Compound & Space group & Method & Remark & Result \\
\hline
copper germanium selenide (Cu$_2$GeSe$_3$) & Cm & PBEsol & - & cell volume 512.6 Å³; number of atoms in the cell 24; volume per atom 21.36 Å³ \\
Hg$_2$ZnSe$_2$Te & I-4m2 & PBEsol & doubtful & unit-cell volume (Z = 2) 340.2 Å³ \\
LuHgAlC$_2$ & P-4m2 & PET-OMAD-S (machine-learned potential) & - & unit-cell volume 79.93 Å³; number of formula units Z 1; volume per atom 15.99 Å³ \\
gadolinium bismuthide (GdBi) & Fm-3m & CHGNet 0.3.0 (machine-learned potential) & - & unit-cell volume 261.6 Å³; number of formula units Z 4 \\
IrAuSn$_4$ & P4/mmm & r²SCAN & - & conventional cell volume (6 atoms) 139.0 Å³; volume per atom 23.16 Å³ \\
CoNi$_4$Cu$_3$ & Cmmm & HISS & doubtful & cell volume 194.6 Å³; number of formula units Z 2 \\
CuAu-ordered InGaSb$_2$ & P-4m2 & rSCAN & - & unit-cell volume 128.2 Å³; number of atoms in the cell 4 \\
Ca$_2$ZrO$_4$ & Pbam & r²SCAN+rVV10 & - & unit-cell volume (14 atoms) 183.5 Å³ \\
Li$_2$SmNd & Fm-3m & r²SCAN & - & volume of the conventional unit cell 497.2 Å³; number of formula units Z 4 \\
GeSi$_8$C & R3m & BEEF-vdW & - & volume of the conventional unit cell (hexagonal axes, 30 atoms) 561.6 Å³ \\
juangodoyite Na$_2$Cu(CO$_3$)$_2$ & P2$_1$/c & r²SCAN+rVV10 & - & cell volume V (22 atoms) 247.9 Å³ \\
RbLiNbCl$_6$ & P-31c & r²SCAN+rVV10 & - & volume of the conventional unit cell 515.5 Å³; number of atoms in the cell 18 \\
W$_4$TcP$_5$ & Cm & PBEsol & - & unit cell volume (20 atoms) 282.8 Å³ \\
MnCuAuZn & F-43m & r²SCAN & - & unit cell volume (16 atoms) 228.6 Å³; volume per atom 14.29 Å³ \\
Lu$_2$OsAu & Fm-3m & PBEsol & - & unit cell volume (16 atoms) 308.0 Å³ \\
copper(II) selenide (CuSe) & P4/nmm & r²SCAN+rVV10 & - & conventional cell volume 75.40 Å³; number of formula units Z 2 \\
Rb$_2$BaPuO$_6$ & R-3 & r²SCAN & - & volume of the conventional unit cell (hexagonal axes) 564.0 Å³; number of atoms in the cell 30 \\
Ge$_4$SSe$_3$ & Pmmm & PET-MAD-S 1.6 (machine-learned potential) & - & volume of the unit cell 174.4 Å³; number of formula units Z 1 \\
tetragonal Bi2MgSn & I-42d & PBEsol & - & unit cell volume (Z = 4) 595.4 Å³; volume per atom 37.21 Å³ \\
AuPH$_2$ & R32 & r²SCAN+rVV10 & - & cell volume (hexagonal axes, Z = 9) 690.5 Å³; volume per atom 19.18 Å³ \\
Ca$_4$AuZn & P4/mmm & r²SCAN & - & volume of the unit cell 178.9 Å³; number of formula units Z 1 \\
Li$_3$Mg$_2$SbO$_6$ & C2/m & r²SCAN & - & volume of the unit cell 227.0 Å³; number of formula units Z 2 \\
niobium tin carbide MAX phase & P6$_3$/mmc & SCAN & - & unit cell volume 126.2 Å³; number of atoms in the cell 8 \\
CsRb3AuI2Cl & Pm & r²SCAN & - & volume of the conventional unit cell (8 atoms) 371.5 Å³ \\